Calculated properties

## Ga3AlO6 (C2/c)
r²SCAN results
cell volume V: 405.2 Å³
number of formula units Z: 4

## K2SeF6 (P-3m1)
r²SCAN results
conventional cell volume (9 atoms): 134.3 Å³
volume per atom: 14.92 Å³

## K3AuGe4 (Pmmn)
r2SCAN+rVV10 results
cell volume: 473.1 Å³
number of atoms in the cell: 16

## CaLa2YIn8 (R3m)
GGA-PBEsol results
unit-cell volume (hexagonal axes): 928.3 Å³
number of formula units Z: 3

## layered LiRhO2 (R-3m)
r²SCAN results
unit cell volume (hexagonal axes): 112.8 Å³
number of atoms in the cell: 12
volume per atom: 9.400 Å³

## K4GaTaCl12 (R-3m)
GGA-PBEsol results
cell volume V (hexagonal axes): 1456 Å³
number of formula units Z: 3

## KBa5(BO3)3Te (I4/mcm)
HSE06 results
unit cell volume (152 atoms): 2833 Å³

## Cu2MnPtS4 (I-42m)
MACE-MPA-0 (machine-learned potential) results
volume of the conventional unit cell: 298.4 Å³
number of formula units Z: 2

## maricite-type AgMgVO4
r²SCAN results
cell volume V (28 atoms): 335.2 Å³
volume per atom: 11.97 Å³

## Co2SiGe (Cm)
PET-OMat-S (machine-learned potential) results
cell volume V: 202.0 Å³
number of formula units Z: 4

## Hf2Pb2S (P-3m1)
r²SCAN results
volume of the conventional unit cell: 122.5 Å³
number of formula units Z: 1

## CaGeVO5 (C2/c)
r2SCAN+U results
volume of the conventional unit cell: 378.2 Å³
number of formula units Z: 4

## ZrNbTa2Ge2 (P4mm)
GAM results
volume of the unit cell (6 atoms): 106.9 Å³

## PbHg2SeS2 (R3m)
HSE06+D3 results
unit-cell volume (hexagonal axes, 18 atoms): 475.9 Å³

## Hf3TaP (Pm-3m)
SOGGA results
unit-cell volume: 105.2 Å³
number of formula units Z: 1

## B2 MgLa (Pm-3m)
r2SCAN+D3(BJ) results
volume of the unit cell: 61.28 Å³
number of atoms in the cell: 2
volume per atom: 30.64 Å³